First-principles data

| crystal | space group | method | E_inv (HSE06, negative for inverted bands) [eV] | HSE06+SOC band gap [eV] |
|---|---|---|---|---|
| Al2Se2Te | I41md | HSE06 with spin-orbit coupling | 3.08 | 3.00 |